First-principles data

| Crystal | Symmetry | System | Theory | Remark | Result |
|---|---|---|---|---|---|
| CuGeTe | Pmn21 | - | r²SCAN+SOC | - | density of states within about 0.2 eV of the Fermi level 0.444 states/eV per atom |
| Mn4Pt2CuAg | C222 | +1% biaxial strain in the (001) plane | HISS | - | density of states within about 0.2 eV of the Fermi level 0.277 states/eV per atom; spin polarisation near the Fermi level -1.13 %; largest spin moment on one atom 4.431 μB |
| ZnNbF6 | Fm-3m | -0.5% biaxial strain in the (001) plane | DFT (r2SCAN) | doubtful: the average over energy may be far from the value at the Fermi level itself, and can even change the other way | density of states within about 0.2 eV of the Fermi level 1.855 states/eV per atom |
| Sc2GeSe | R-3m | +3.38% shear strain between [0001] and [1-100] | hybrid DFT (HSE06) | - | density of states within about 0.2 eV of the Fermi level 0.122 states/eV per atom; energy relative to the unstrained cell 4.793 meV/atom; shear stress 2.203 GPa |
| Zr2Co2Sn intermetallic | P4/mbm | (1 0 0)-oriented surface, 10.6 Å slab | HSEsol | - | density of states within about 0.2 eV of the Fermi level 0.476 states/eV per atom |
| Ni2Ag3 intermetallic | R-3m | constrained to the Pt2Ag3 lattice | DFT (r2SCAN) | - | density of states within about 0.2 eV of the Fermi level 0.767 states/eV per atom; spin polarisation near the Fermi level -63.59 %; largest spin moment on one atom 0.927 μB |
| CaZn2Si2 (calcium zinc silicide) | I4/mmm | (1 0 0)-oriented surface, 8.3 Å slab | DFT (r2SCAN) | doubtful | density of states within about 0.2 eV of the Fermi level 0.287 states/eV per atom |
| Sc2PdSb3 | P-4m2 | +1.5% biaxial strain in the (001) plane | DFT (PBEsol) | - | density of states within about 0.2 eV of the Fermi level 0.705 states/eV per atom; mean in-plane stress, positive in tension 1.694 GPa |